First-principles data

Task: estimate the r2SCAN result for Pd<sub>3</sub>Au<sub>2</sub>In<sub>8</sub> (space group Cmmm, #65).
Answer: permittivity at 633 nm (ε1) -8.3 and permittivity at 633 nm (ε2) 20

Q: What does r2SCAN+rVV10 give for Ba2NiBi5 (space group I4mm)?
A: The permittivity at 633 nm (ε1) is -8.6 and the permittivity at 633 nm (ε2) is 15.